Computed values

| crystal | symmetry | case | functional | remark | result |
|---|---|---|---|---|---|
| Rb2Li2SrF7 | No. 12 | - | DFT (r2SCAN) | - | m*h,b 3.3 mₑ; hole effective mass along [001] 4.0 mₑ |
| C4H6MnO5 | No. 33 | - | r2SCAN + spin-orbit coupling | - | magneto-crystalline anisotropy energy density K_MCA 0.010 MJ/m³; magnetic anisotropy energy (MAE) 0.0099 meV per magnetic atom |
| Ag2ZnF4 | No. 55 | - | DFT (r2SCAN) | - | occupation n_4d per Ag atom 9.9; centre of gravity of the occupied Ag 4d states with respect to the top of the valence band -1.02 eV; occupation n_3d per Zn atom 10; centre of gravity of the occupied Zn 3d states with respect to the top of the valence band -4.08 eV; occupation n_2p per F atom 5.7; centre of gravity of the occupied F 2p states with respect to the top of the valence band -3.87 eV |
| NbRu | P4/mmm | (110) surface, ending in NbRu over NbRu | DFT (r2SCAN) | - | outward displacement of the outermost Ru atoms relative to the slab centre -0.23 angstrom; outward displacement of the outermost Nb atoms relative to the slab centre 0.03 angstrom |
| zircon scandium vanadate | - | p-type conduction | PBEsol on HSE06 bands | - | drift mobility μd at room temperature 4.3 cm²/(V s); weighted mobility μw at room temperature 36 cm²/(V s); diffusivity at room temperature 0.11 cm²/s; momentum relaxation time at room temperature 8.3 fs; acoustic phonon contribution to resistivity (to the nearest 5%) 0.00; 300 K effective mass for conductivity calculations 3.4 mₑ |
| RbMg4Sb3 | No. 166 | neutral antimony vacancy (4-fold site), supercell size: 32 atoms, reference: pure elements | DFT (LDA) | - | defect formation enthalpy ΔHf 2.56 eV |
| Mg2Pd3Pt3 | No. 47 | - | DFT (r2SCAN) | - | Pd 4d partial density of states at the Fermi level per eV per Pd atom 1.10; Pt 5d partial density of states at the Fermi level per eV per Pt atom 1.10 |
| YV0.75Cr0.25O3 | Pnma | random alloy | r2SCAN+U | - | mean atomic volume 11.2 Å^3/atom |
| Ni2GaO4 | Fd-3m | - | r2SCAN+U | - | mean on-site interatomic force constant (IFC) for Ni 279 N/m; mean on-site interatomic force constant (IFC) for Ga 281 N/m; mean on-site interatomic force constant (IFC) for O 183 N/m |
| VRh | No. 65 | +4.5% isotropic strain within the (100) plane | DFT (r2SCAN) | - | density of states N(E) averaged over approximately EF ± 0.2 eV 0.569 states/eV per atom; average Fermi velocity 2.964 10⁵ m/s; energy difference ΔE with respect to the unstrained lattice 57.88 meV/atom; mean in-plane stress σ∥ (positive = tensile) 14.84 GPa |
| ScGeSbO6 | No. 102 | substitutional aluminum impurity at the germanium site | r2SCAN with HSE06 band edges | further charges may be stable | photoluminescence linewidth at room temperature for recombination of a conduction-band electron with the defect in charge state 0 0.67 eV |
| CdSi0.35Sn0.65As2 | No. 122 | disordered solid solution | r2SCAN+rVV10 | - | mean Sn–As NN distance 2.61 angstrom; mean Si–As NN distance 2.38 angstrom |
| KAsTeO6 | P312 | - | DFT (r2SCAN) | - | net magnetization 0.00 μB per atom |
| ZnSiSb2 | No. 122 | - | DFT (PBEsol) | - | lowest zone-centre optic mode frequency (negative when imaginary) 52.61 1/cm |
| CaMg(AsO4)F | No. 15 | conduction-band electrons | HSE06 + spin-orbit coupling | - | S at carrier concentration 1e+18 cm⁻³ and T = 600 K -487 μV K⁻¹; S at carrier concentration 1e+19 cm⁻³ and T = 600 K -292 μV K⁻¹; S at carrier concentration 1e+20 cm⁻³ and T = 600 K -120 μV K⁻¹ |
| ScTiSbO6 | No. 150 | - | r2SCAN+rVV10 | - | mean atomic volume 11.1 Å^3/atom |
| BeP2 | I41/amd | temperature: 300 | Boltzmann equation in r2SCAN+rVV10 | without scattering by electrons | Tr(κL)/3 at room temperature from DFT (r2SCAN) and the Boltzmann transport equation 138.89 W/(m K); lattice thermal conductivity along the least conductive direction at room temperature (BTE, r2SCAN) 90.95 W/(m K); κL,max/κL,min at room temperature (r2SCAN, BTE) 1.79 |
| Hg5Te4S | R3m | (11-20) surface, ending in Hg5Te4S over Hg5Te4S | r2SCAN+rVV10 | - | outward displacement of the outermost Te atoms relative to the slab centre 0.33 angstrom; outward displacement of the outermost S atoms relative to the slab centre -0.34 angstrom |
| Ti2Ru3Ga | P-3m1 | - | DFT (r2SCAN) | - | calculated band gap 0.00 eV |
| Au2GeSe3 | No. 36 | +1.5% isotropic strain within the (100) plane | r2SCAN+D3(BJ) | - | largest Au–ligand distance in the first coordination shell 2.443 angstrom; perpendicular strain ε⊥ along the (100) normal -2.299 % |
| Ba2SrIn | No. 82 | - | MS-B86bl | doubtful: it includes the strain energy of another functional's geometry | formation energy from the elements -0.20 eV/atom |
| (010) ordered Cs0.75Na0.25Pb surface | No. 63 | Cs termination above 2 Pb | DFT (r2SCAN) | - | mean of the two principal surface stresses (tension positive) 0.3 N/m |
| YNi12B6 | No. 166 | - | DFT (r2SCAN) | - | Vzz(Y) -3.43 ×10²¹ V/m²; asymmetry parameter of the electric field gradient at Y 0.00; Vzz(B) 0.60 ×10²¹ V/m²; asymmetry parameter of the electric field gradient at B 0.46; absolute value of the nuclear quadrupole coupling constant of boron 0.589 MHz; maximum boron nuclear quadrupole resonance (NQR) frequency 0.305 MHz |
| Mg2CrTaN4 | P2/m | -1.5% uniaxial strain along [100] | DFT (PBEsol) | - | maximum local spin moment 2.383 μB; energy difference ΔE with respect to the unstrained lattice 2.978 meV/atom; axial stress under uniaxial loading (tensile positive) -6.344 GPa |
| stannite Cu2ZnGeSe4 | I-42m | +1% biaxial strain in the (001) plane | MACE-MPA-0 (machine-learned potential) | - | lowest zone-centre optic mode frequency (negative when imaginary) 61.47 1/cm |
| Os3Sn7 | No. 229 | - | DFT (r2SCAN) | - | B0 133 GPa |
| IrAs3 | Im-3 | As vacancy | r2SCAN with HSE06 band edges | further charges may be stable | zero-phonon line for electron capture in charge state -1 0.57 eV; E_rel (e⁻ capture at q = -1) 0.08 eV; peak emission energy Eem for electron capture at charge -1 (if radiative) 0.49 eV; photoluminescence linewidth at room temperature for recombination of a conduction-band electron with the defect in charge state -1 0.15 eV |
| ordered HfGa0.5Al1.5 | No. 166 | - | DFT (r2SCAN) | - | bare plasma frequency ωpl 2.20 eV; rms Fermi velocity ⟨v_F²⟩^(1/2) 3.72 ×10⁵ m/s; ρ0 × λ 43.0 ×10⁻¹⁶ Ω m²; ωp,min 2.12 eV; maximum plasma frequency 2.35 eV; resistivity × MFP along the best axis 39.7 ×10⁻¹⁶ Ω m² |
| PtTeSe | No. 31 | - | SCAN+rVV10 | - | density of states N(E) averaged over approximately EF ± 0.2 eV 0.538 states/eV per atom |
| Cr2SnSeO8 | No. 65 | - | r2SCAN+U | without scattering by spins | r2SCAN+U phonon thermal conductivity in the a direction at room temperature from Boltzmann transport theory 27.78 W/(m K); r2SCAN+U phonon thermal conductivity in the b direction at room temperature from the Boltzmann transport equation 18.38 W/(m K); c-axis lattice thermal conductivity at room temperature from the Boltzmann transport equation with r2SCAN+U 37.15 W/(m K); maximum directional κL at room temperature from the r2SCAN+U phonon Boltzmann transport equation 37.15 W/(m K); average lattice thermal conductivity of the isotopically pure crystal at room temperature (BTE, r2SCAN+U) 28.66 W/(m K) |
| HoNiGe | Pnma | - | DFT (r2SCAN) | - | Ho 5d partial density of states at the Fermi level per eV per Ho atom 0.48; Ni 3d partial density of states at the Fermi level per eV per Ni atom 0.61; Ge 4s partial density of states at the Fermi level per eV per Ge atom 0.019; Ge 4p partial density of states at the Fermi level per eV per Ge atom 0.41 |
| ordered Hf0.7Zr0.3 | No. 71 | - | DFT (r2SCAN) | - | occupation n_5d per Hf atom 3.0; centre of gravity of the occupied Hf 5d states with respect to the Fermi energy -1.54 eV; occupation n_4d per Zr atom 3.2; centre of gravity of the occupied Zr 4d states with respect to the Fermi energy -1.54 eV |